Simulation summary

Calculations on the Sr-Pd-Zn-In compound Sr$_{2}$Pd$_{4}$ZnIn$_{3}$ in No. 115 with r²SCAN yield a mean Bader basin volume (Sr) of 19.8 Å³, a mean Bader basin volume (Pd) of 25.4 Å³, a mean Bader basin volume (Zn) of 18.3 Å³ and a mean Bader basin volume (In) of 22.5 Å³.

Calculations on V6CrNi in Cmmm with r²SCAN yield a mean Bader basin volume (V) of 11.8 Å³, a mean Bader basin volume (Cr) of 13.8 Å³ and a mean Bader basin volume (Ni) of 15.6 Å³.

With r²SCAN+rVV10, we obtain for cesium silver rhenium bromide (CsAg$_{2}$ReBr$_{8}$) in No. 2 a mean Bader basin volume (Cs) of 37.2 Å³, a mean Bader basin volume (Ag) of 20.8 Å³, a mean Bader basin volume (Re) of 14.7 Å³ and a mean Bader basin volume (Br) of 33.5 Å³.

With r²SCAN, we obtain for ZrTiCS in No. 186 a mean Bader basin volume (Zr) of 12.4 Å³, a mean Bader basin volume (Ti) of 9.0 Å³, a mean Bader basin volume (C) of 14.3 Å³ and a mean Bader basin volume (S) of 20.3 Å³.

Calculations on the La-V-Fe compound LaV$_{2}$Fe$_{9}$ in No. 166 with r²SCAN yield a mean Bader basin volume (La) of 19.1 Å³, a mean Bader basin volume (V) of 12.9 Å³ and a mean Bader basin volume (Fe) of 13.9 Å³.

With r²SCAN+rVV10, we obtain for barium strontium calcium telluride (Ba$_{2}$Sr$_{3}$CaTe$_{6}$) in No. 12 a mean Bader basin volume (Ba) of 28.5 Å³, a mean Bader basin volume (Sr) of 20.9 Å³, a mean Bader basin volume (Ca) of 16.1 Å³ and a mean Bader basin volume (Te) of 53.9 Å³.

Calculations on the Ba-Sr-Ca compound BaSr$_{3}$Ca$_{2}$ in No. 123 with r²SCAN yield a mean Bader basin volume (Ba) of 52.0 Å³, a mean Bader basin volume (Sr) of 42.9 Å³ and a mean Bader basin volume (Ca) of 68.9 Å³.

With r²SCAN+U, we obtain for calcium tantalum molybdenum oxide (Ca$_{2}$TaMoO$_{6}$) in No. 11 a mean Bader basin volume (Ca) of 11.6 Å³, a mean Bader basin volume (Ta) of 9.0 Å³, a mean Bader basin volume (Mo) of 12.1 Å³ and a mean Bader basin volume (O) of 13.1 Å³.

Calculations on K$_{2}$Fe(SO$_{4}$)$_{2}$·2H$_{2}$O in No. 2 with r²SCAN+U yield a mean Bader basin volume (K) of 19.1 Å³, a mean Bader basin volume (Fe) of 9.8 Å³, a mean Bader basin volume (H) of 1.7 Å³, a mean Bader basin volume (S) of 3.6 Å³ and a mean Bader basin volume (O) of 16.0 Å³.

Calculations on Sr2Pt4SbAs3 in P-4m2 with r²SCAN yield a mean Bader basin volume (Sr) of 18.1 Å³, a mean Bader basin volume (Pt) of 23.5 Å³, a mean Bader basin volume (Sb) of 21.4 Å³ and a mean Bader basin volume (As) of 19.0 Å³.

Calculations on calcium vanadium oxide (Ca$_{5}$V$_{3}$O$_{13}$) in No. 176 with r²SCAN yield a mean Bader basin volume (Ca) of 12.2 Å³, a mean Bader basin volume (V) of 7.4 Å³ and a mean Bader basin volume (O) of 16.0 Å³.

With r²SCAN, we obtain for calcium palladium antimonide (CaPd$_{2}$Sb) in No. 166 a mean Bader basin volume (Ca) of 14.2 Å³, a mean Bader basin volume (Pd) of 22.7 Å³ and a mean Bader basin volume (Sb) of 27.0 Å³.